Simulation summary

We ran r²SCAN on Au4InY5 (space group P4/mmm) and found that its hyperbolic window width is 0.00 eV and its ⟨ε_2^inter⟩ (800–2500 nm) is 29.

When AsBr2Cs5S4 (space group Amm2) is calculated with r2SCAN+rVV10, the average Bader volume per Cs atom is 39.6 Å^3, the average Bader volume per As atom is 14.7 Å^3, the average Bader volume per S atom is 38.2 Å^3 and the average Bader volume per Br atom is 44.3 Å^3.